Computed values

* Ca4Te3 (No. 166): HSE06 calculated band gap with SOC 0.00 eV
* a-Co66Si20B14: r²SCAN (remark: a learned potential made the glass) constant-volume specific heat (harmonic approximation, 500 K) 0.509 J/(g K), constant-volume specific heat (harmonic approximation, 600 K) 0.519 J/(g K)